{"formula": "rhombohedral Sc3Zr5N8", "sg": "#166", "xc": "r2SCAN meta-GGA", "spread of the superconducting gap over the Fermi surface in r2SCAN, with any correction for spin-orbit coupling [%]": 42, "London penetration depth without defects in r2SCAN, with any correction for spin-orbit coupling [nm]": 38, "coherence length without defects in r2SCAN, with any correction for spin-orbit coupling [nm]": 116, "product of λ and the phonons' mean square energy in r2SCAN, with any correction for spin-orbit coupling [meV²]": 1147, "logarithmic mean energy of the phonons that couple [meV]": 35.8}